* Bi4 Ge1 S1 Te6 [P-3m1], hole carriers: r2SCAN+SOC (remark: The undoped crystal's own electrons and holes change the coefficient by 10 μV/K or more up to 10¹⁹ per cm³ at 300 K, up to 10²⁰ at 600 K and up to 10²⁰ at 900 K, and the second set's often at heavier doping and lower temperature too. Those values, of which some even have their sign reversed, hang on the gap, and on giving electrons and holes the same relaxation time. r2SCAN can close a real gap. HSE06 gives these bands a gap of 0.06 eV) Seebeck coefficient at 300 K (doping 1e+19 per cm³) 140 μV/K, Seebeck coefficient at 300 K (doping 1e+20 per cm³) 115 μV/K